1. tetragonal Zn8Pt (#139): PET-OMAD-S (machine-learned potential) unit cell volume 249.5 Å³, number of atoms in the cell 18
2. monoclinic NaNH4 (#9): r²SCAN cell volume V 228.5 Å³, number of atoms in the cell 24
3. NbC (F-43m): PET-MAD-S 1.6 (machine-learned potential) unit-cell volume 113.0 Å³, number of atoms in the cell 8
4. UTi3Tc4 (Pmmm): r²SCAN unit cell volume 125.7 Å³, number of formula units Z 1
5. orthorhombic AlAg2BS4 (#17): r²SCAN cell volume V 298.2 Å³, number of atoms in the cell 16, volume per atom 18.64 Å³
6. triclinic ZnCu2GeS3Te (#1): r²SCAN unit cell volume (Z = 2) 328.1 Å³
7. monoclinic RbCs2Ge2Br7 (#12): r2SCAN+rVV10 volume of the conventional unit cell (24 atoms) 866.4 Å³, volume per atom 36.10 Å³
8. orthorhombic Zr4CN (#65): AM05 cell volume V 194.0 Å³, number of atoms in the cell 12
9. rhombohedral ZnCd2MgO4 (#160): SevenNet-0 (machine-learned potential) unit cell volume (hexagonal axes) 350.5 Å³, number of atoms in the cell 24, volume per atom 14.61 Å³
10. vacancy-ordered double perovskite PtCs2Br6: AM05 cell volume 1199 Å³, number of atoms in the cell 36
11. tetragonal Au2Hf (#139): optB86b-vdW cell volume V 109.6 Å³, number of formula units Z 2
12. tetragonal Ga4RhLaGe2 (#123): HSE conventional cell volume 151.9 Å³, number of formula units Z 1